compound	symmetry	functional	result
TaRh	Pmma	r2SCAN	highest Γ-point phonon frequency without LO–TO splitting 209 cm⁻¹
AgInGeS4	I-4	r2SCAN+rVV10	highest Γ-point phonon frequency without LO–TO splitting 393 cm⁻¹; position of the strongest IR band 308 cm⁻¹; ratio of strongest-line to total infrared intensity (I<sub>max</sub>/I<sub>tot</sub>) 36 %; band strength A of the most intense infrared absorption 672 km/mol per formula unit; total integrated infrared absorption intensity per unit volume 11.12 km/mol per Å³